DFT results

* La₃FeO₆ (Cmc2₁): DFT (PBEsol) largest single-site spin moment (m_max) 3.740 Bohr magnetons
* FeSnIrO₆ (P3̄1c): r2SCAN+U net magnetization 0.33 μB/atom
* SrNiF₆ (R3̄): the RPA on formation and cohesion (on r2SCAN's orbitals) ΔEf^RPA -2.53 eV per atom, RPA cohesive energy 3.80 eV per atom
* GaO (Pnnm): hybrid DFT (HSE06) net magnetization 0.00 μB/atom
* Pm-3m TmIn3(111) on I41/amd SrCu2O2(100): r2SCAN+rVV10 with HSE06 band edges (remark: this method failed a lab check: a barrier's change between two metals on one substrate; 4f levels left out) ΦBn 1.04 eV, ΦBp 2.05 eV
* Rb₂Th₂S₅ (Cmce), 600 K: r2SCAN+rVV10 size of cubic forces relative to harmonic forces in per cent for classical thermal motion 24, 4ph percentage of the scattering rate of heat-carrying modes 10, coherences' conductivity κC as a percentage of total lattice thermal conductivity 23
* Tutton salt Tl₂Co(SeO₄)₂·6H₂O: r2SCAN+U site-projected magnetic moment of Co 2.64 Bohr magnetons
* KRhAs₂O₇ (P1̄): r2SCAN shifted to the HSE06 gap refractive index at 34° from [001] at a wavelength of 589 nm 1.91, n (λ = 589 nm, E at 46° to a) 1.94, index of refraction at 30° to the b-axis for a wavelength of 589 nm 1.98